{"compound": "tetragonal V3Al", "space_group": "I4/m", "method": "r2SCAN", "mass per unit volume [g/cc]": 5.24, "crystal binding energy relative to isolated atoms [eV/atom]": 4.65}
{"compound": "tetragonal lithium strontium orthosilicate", "space_group": "I-42m", "method": "r2SCAN", "mass per unit volume [g/cc]": 3.62, "formation energy ΔEcp relative to the most competing phases [meV atom⁻¹]": 10, "crystal binding energy relative to isolated atoms [eV/atom]": 5.51}
{"compound": "cubic Na3Hg", "space_group": "Fm-3m", "method": "PBE", "mass per unit volume [g/cc]": 3.85, "formation energy ΔEcp relative to the most competing phases [meV atom⁻¹]": 12, "crystal binding energy relative to isolated atoms [eV/atom]": 1.01, "N(EF) [per eV per atom]": 0.42, "measured": "Na3Hg (α, Na3As type, P63/mmc): density 3.56 g/cm³ (307 K, X-ray density from lattice parameters)"}
{"compound": "RbInW2O8", "space_group": "P-3m1", "method": "r2SCAN", "mass per unit volume [g/cc]": 5.10, "formation energy ΔEcp relative to the most competing phases [meV atom⁻¹]": 18, "crystal binding energy relative to isolated atoms [eV/atom]": 5.73}